{"formula": "KMoNbO₆", "sg": "P3", "xc": "r2SCAN", "energy above hull [meV/atom]": 48, "cohesive energy [eV/atom]": 5.78, "density [g/cm³]": 3.83}
{"formula": "B₂O₆S", "sg": "Ibam", "xc": "r2SCAN", "r2SCAN gap without the coupling [eV]": 7.41}
{"formula": "VSe", "sg": "P63/mmc", "case": "-2.4% biaxial strain in the (0001) plane, other dimensions held", "xc": "LDA", "remark": "not the ground state", "magnetic moment [μB per atom]": 0.67}
{"formula": "Ca₂MgN₂", "sg": "P2₁/c", "xc": "r2SCAN", "gap slope with pressure [meV/GPa]": 112, "calculated gap slope with log volume [eV]": -5.94, "calculated least direct gap slope with log volume [eV]": -5.94, "hydrostatic bulk modulus [GPa]": 53.0}
{"formula": "AlGaSe₄Zn", "sg": "I4̄", "case": "at the lattice parameters of ZnGaAlS₄", "xc": "optB86b-vdW", "calculated band gap [eV]": 2.16}
{"formula": "Ag₂BiBr₈Cs₃", "sg": "P3̄m1", "xc": "r2SCAN+rVV10", "volume [Å³ per atom]": 38.2}
{"formula": "K₅OTl₃", "sg": "Cmcm", "xc": "r2SCAN shifted to the HSE06 gap + spin-orbit coupling", "calculated onset above band gap [eV]": 0.26, "onset of direct absorption at 10 per μm [eV]": 0.87, "direct absorption at 589 nm [per μm]": 54, "efficiency of an ideal solar cell 0.5 μm thick by direct absorption [%]": 8.5}
{"formula": "Ag₂MgSiTe₄", "sg": "I4̄", "case": "temperature: 300", "xc": "HSE06", "lattice thermal conductivity in HSE06 at 300 K in the best direction [W/(m K)]": 1.19, "mean lattice thermal conductivity with one isotope of each element at 300 K by the Boltzmann equation in HSE06 [W/(m K)]": 1.14, "share of the heat-carrying phonons' scattering that is by four-phonon collisions at 300 K by the Boltzmann equation in HSE06 [%]": 20.7, "free path beyond which half of the heat is carried at 300 K by the Boltzmann equation in HSE06 [nm]": 70.4, "lattice thermal conductivity along a at 300 K by the Boltzmann equation in HSE06 [W/(m K)]": 1.09, "lattice thermal conductivity along b at 300 K by the Boltzmann equation in HSE06 [W/(m K)]": 1.09}